First-principles data

Q: What does HSE06 hybrid DFT give for PbCe2Br8 (C2/m)?
A: The calculated band gap is 3.63 eV.

Task: estimate the GW (G₀W₀@HSE06) result for C2H4N4 (P2_1/c) (at 1.5 GPa).
Answer: calculated smallest valence-to-conduction band gap at the same k-point 8.171 eV

Task: estimate the r2SCAN+rVV10 result for CdAlSbTe (Pca2_1).
Answer: heat of formation -0.37 eV/atom

Task: estimate the HSE06 hybrid DFT result for NiRuPt2 (I4/mmm).
Answer: calculated band gap 0.00 eV

Task: estimate the r2SCAN meta-GGA result for barium iodate (Ba(IO3)2) (C2/c).
Answer: static relative permittivity 9.8

Task: estimate the HSE06 hybrid DFT result for the (001) surface of MoGaO3 (C2/c) (7.8 Å film) (remark: not the ground state; doubtful).
Answer: largest atomic spin magnetic moment 2.504 Bohr magnetons

Task: estimate the r2SCAN meta-GGA result for Tl3Mg2F7 (I4/mmm).
Answer: cell volume per atom 15.2 Å3/atom

Task: estimate the PET-OMAD-S (machine-learned potential) result for IrIn6 (P4/mmm).
Answer: K0 62 GPa

Task: estimate the AM05 result for SrCuIn (C2/m) (remark: doubtful: it includes the strain energy of another functional's geometry).
Answer: heat of formation -0.22 eV/atom

Task: estimate the r2SCAN+rVV10 result for Rb3LaCe2S6 (C2/m).
Answer: NN Ce–S separation 2.88 Å, NN La–S separation 2.91 Å and NN Rb–S separation 3.34 Å

Task: estimate the r2SCAN+rVV10 result for a (1 0 3)-oriented surface of BaMg2Sb2 (I4/mmm) (outermost layer Mg, subsurface Sb, from the bulk band edges).
Answer: surface electron affinity 3.13 eV

Task: estimate the r2SCAN meta-GGA result for ordered NaIn0.5Ga0.5F3 (R3).
Answer: average Bader volume of Na 8.4 Å3, average Bader volume of In 28.5 Å3, average Bader volume of Ga 6.6 Å3 and average Bader volume of F 15.9 Å3

Task: estimate the r2SCAN+rVV10 result for Sr2Sn2Bi (P4/mbm).
Answer: zz component of the Bi electric-field-gradient tensor in its principal axis system -80.5 ×10²¹ V/m², EFG asymmetry (Bi) 0.00, absolute value of the nuclear quadrupole coupling constant of bismuth 822 MHz and highest Bi NQR frequency 137 MHz

Task: estimate the r2SCAN+rVV10 result for Ba2Bi2S5 (C2/m) (at 300 K).
Answer: wavenumber below which modes carry 50% of the heat in a polycrystal with 100 nm grains 46 cm⁻¹ and wavenumber below which modes carry 90% of the heat in a polycrystal with 100 nm grains 181 cm⁻¹

Q: What does GGA-PBEsol give for Cu3Au-type TiIr3 (at 2 GPa)?
A: The K0 is 338 GPa.

Q: What does r2SCAN meta-GGA give for Fe2Rh3Pt3 (Pmmm)?
A: The NN Fe–Rh separation is 2.68 Å, the NN Rh–Pt separation is 2.69 Å and the Pt–Pt nearest-neighbor distance is 2.71 Å.

Task: estimate the r2SCAN meta-GGA result for a (2 0 1)-oriented surface of zirconium disilicide (ZrSi2) (P4_2/nmc).
Answer: WF 4.45 eV
In the lab, ZrSi2 (Cmcm) shows a work function of 3.95 eV.

Task: estimate the r2SCAN meta-GGA result for FeZrTe (F-43m).
Answer: piezoelectric stress coefficient e33 maximized over crystal orientation 0.63 C/m2, max. longitudinal piezo coefficient d 4.9 pC/N, maximum shear piezoelectric coefficient d 8.4 pC/N, magnitude of dh 0.0 pC/N, longitudinal g_max 15.9 mV m/N and square of the maximum thickness-mode electromechanical coupling factor 0.6 %

Task: estimate the r2SCAN meta-GGA result for CaAgAsO4 (Cmcm).
Answer: averaged Ag self-IFC 61 N/m, averaged Ca self-IFC 126 N/m, averaged As self-IFC 760 N/m and averaged O self-IFC 241 N/m

Q: What does r2SCAN+U give for CaNiPd3O8 (R-3m)?
A: The n-type DOS effective mass is 5.6 m_0, the effective conduction band density of states (300 K) is 3.3e+20 cm^-3, the energy distance to the next-lowest conduction band with the same spin orientation is 0.00 eV, the hole effective mass mh* is 4.8 m_0, the hole DOS effective mass is 6.5 m_0 and the effective density of states at the valence band edge at 300 K is 4.2e+20 cm^-3.

Task: estimate the HISS result for Cs2NiCl5 (P4/mmm) (remark: doubtful).
Answer: average electron effective mass 4.06 m_0

Task: estimate the r2SCAN meta-GGA result for SrIrSbO6 (P-31c).
Answer: size of the spin moment per iridium atom with spin-orbit interaction included 0.79 Bohr magnetons

Task: estimate the PBEsol, with HSE06's band energies result for wurtzite beryllium selenide.
Answer: acoustic-phonon share of the inverse hole mobility 1/μh (nearest 5%) 15 %, hole transport lifetime τtr 110 fs, c-axis hole mobility (tetragonal, trigonal or hexagonal crystal) 160 cm²/(V s), hole mobility along the highest-mobility axis (full matrix elements) 390 cm²/(V s), thermopower magnitude at a hole density of 10¹⁸ cm⁻³ from the same model 370 uV/K and hole DOS effective mass from the HSE06 band structure 0.56 m_0

Q: What does r2SCAN with HSE06 band edges give for the N_O defect in BaZn2(PO4)2 (P2_1/c) (site 4e at 0.23 0.08 0.8)?
A: The ZPL of the conduction-band-to-defect transition (initial charge state 0) is 3.22 eV, the structural relaxation energy after a defect of charge 0 captures an electron is 1.38 eV, the mean energy of the phonons coupled to electron capture by a center of charge 0 is 75 meV, the free-to-bound emission peak (radiative electron capture, initial q = 0) is 1.84 eV and the full width at half maximum of the emission band at 300 K for electron capture at charge 0 is 0.80 eV.